Computed values

| Crystal | Symmetry | Case | Theory | ΔV on adding one Cu atom [Å^3] | Change in total magnetization of the cell upon insertion of one Cu atom [μB] |
|---|---|---|---|---|---|
| Ge$_{4}$Hg$_{10}$PbTe$_{20}$ | I-4, No. 82 | copper at an interstitial site | r2SCAN+rVV10 | 23.6 | 0.00 |